Calculated properties

Nb3VN5 [Cm] by PBEsol => unit cell volume 190.1 Å³, number of formula units Z 2, volume per atom 10.56 Å³
Al4Ga3P5As2 [R3m] by PW91 => unit cell volume (hexagonal axes, 42 atoms) 923.9 Å³, volume per atom 22.00 Å³
Hf6Co2Ir [Immm] by r2SCAN => unit cell volume (36 atoms) 659.5 Å³
USn3 [P4/mmm] by PBEsol => conventional cell volume (4 atoms) 94.41 Å³, volume per atom 23.60 Å³
La9C48O8 [R-3m] by r²SCAN+rVV10 => volume of the conventional unit cell (hexagonal axes) 2336 Å³, number of atoms in the cell 195, volume per atom 11.98 Å³
IrAlS [Pmn2_1] by PET-OMat-S (machine-learned potential) => cell volume 98.85 Å³, number of formula units Z 2
MoO2 [Fd-3m] by rev-vdW-DF2 => cell volume 545.7 Å³, number of formula units Z 16
Mg7In2Ga2 [C2/m] by r2SCAN => volume of the conventional unit cell (22 atoms) 479.6 Å³
Ag3Au3Sn2 [P-6m2] by MACE-MPA-0 (machine-learned potential) => volume of the conventional unit cell 156.8 Å³, number of formula units Z 1, volume per atom 19.60 Å³
B-Ta2O5 [C2/c] by r2SCAN => volume of the conventional unit cell 336.8 Å³, number of formula units Z 4, volume per atom 12.03 Å³
BaYbAgS3 [C2/m] by r2SCAN => volume of the conventional unit cell (Z = 4) 584.2 Å³
TaVN2 [P3m1] by PBEsol => conventional cell volume (4 atoms) 46.26 Å³, volume per atom 11.57 Å³
Mg3HfPt4 [Pmma] by r2SCAN => cell volume V (16 atoms) 259.8 Å³
CoOsGe2 [P2_1] by r2SCAN => volume of the conventional unit cell (Z = 2) 109.0 Å³, volume per atom 13.63 Å³
ReCr8 [I4/mmm] by PET-OMat-S (machine-learned potential) => unit cell volume (Z = 2) 216.5 Å³
CaSiP2 [I-42d] by r²SCAN+rVV10 => cell volume (16 atoms) 341.6 Å³, volume per atom 21.35 Å³
Mg2Y3Al [P-3m1] by r2SCAN => conventional cell volume (Z = 1) 155.7 Å³
Ti2GaN [R3m] by PBEsol => cell volume V (hexagonal axes) 152.1 Å³, number of formula units Z 3, volume per atom 12.67 Å³
iridarsenite (IrAs2) [P21/c] by HSE06+D3 => unit cell volume 201.1 Å³, number of atoms in the cell 12
TiSnF8 [P2/c] by r²SCAN+rVV10 => volume of the unit cell (Z = 2) 266.4 Å³
TbRhTl [P-62m] by r2SCAN => volume of the conventional unit cell (9 atoms) 194.0 Å³
SnGeSSe [Pmc2_1] by LDA => volume of the conventional unit cell 178.8 Å³, number of formula units Z 2, volume per atom 22.35 Å³
MgZnAl [Pnma] by r2SCAN => volume of the unit cell 210.8 Å³, number of formula units Z 4
Pb5O3(CO3)2 [P2_1/c] by r²SCAN+rVV10 => cell volume V 1121 Å³, number of atoms in the cell 64, volume per atom 17.52 Å³
Hf7Si [Fmmm] by r2SCAN => cell volume (Z = 24) 4024 Å³, volume per atom 20.96 Å³
LiLa2AuO2Te2 [P-4m2] by r2SCAN => unit cell volume 174.2 Å³, number of atoms in the cell 8
ZnTiO3 [C2/m] by MACE-MPA-0 (machine-learned potential) => unit-cell volume 240.6 Å³, number of formula units Z 4
RbAuSeS2 [C2/c] by r2SCAN => conventional cell volume (20 atoms) 584.7 Å³, volume per atom 29.24 Å³
PdAg7 [Pmm2] by MACE-MPA-0 (machine-learned potential) => cell volume 141.0 Å³, number of atoms in the cell 8
K3W2Co4As6 [Immm] by r2SCAN => unit cell volume (Z = 2) 624.3 Å³, volume per atom 20.81 Å³
In2Al3N4P [I-4m2] by r2SCAN => volume of the unit cell (20 atoms) 273.8 Å³
Zn4SSe3 [Cm] by r2SCAN => volume of the unit cell (16 atoms) 350.5 Å³